DFT results

According to r²SCAN, V7In [I4/mmm, tetragonal] has a unit cell volume (16 atoms) of 238.1 Å³.

According to LDA, AlBN2 [P-4m2, tetragonal] has a unit cell volume of 31.66 Å³ and a number of atoms in the cell of 4.

At the GGA-PBEsol level, CrIr2Co [Pmmn, orthorhombic] shows a unit cell volume of 98.48 Å³, a number of atoms in the cell of 8 and a volume per atom of 12.31 Å³.

At the r²SCAN level, fluorite-type SiO2 [Fm-3m] shows a unit cell volume of 93.05 Å³, a number of atoms in the cell of 12 and a volume per atom of 7.754 Å³.